Simulation summary

| compound | space group | method | remark | top zone-centre optical mode [cm⁻¹] |
|---|---|---|---|---|
| 6H-cadmium iodide | P-3m1, #164 | r2SCAN+rVV10 | without LO-TO splitting | 150 |